{"compound": "thallium iodide (TlI)", "space_group": "P6₃/mmc, No. 194", "system": "temperature: 300", "method": "self-consistent phonons (a learned potential corrected by PBEsol, on DFT's structure as the potential relaxed it when warm)", "S_vib(300 K) from SCPH with a PBEsol-corrected MLIP [J/(mol K)]": 128.4, "lowest dynamically stable temperature from SCPH with a PBEsol-corrected potential [K]": 0.0, "experiment": "TlI (Cmcm): standard entropy 123 J/(mol K) (298.15 K)"}
{"compound": "LiMg₄In", "space_group": "Amm2, No. 38", "system": "temperature: 300", "method": "self-consistent phonons (a learned potential corrected by PBEsol, on DFT's structure as the potential relaxed it when warm)", "S_vib(300 K) from SCPH with a PBEsol-corrected MLIP [J/(mol K)]": 199.2, "lowest dynamically stable temperature from SCPH with a PBEsol-corrected potential [K]": 0.0}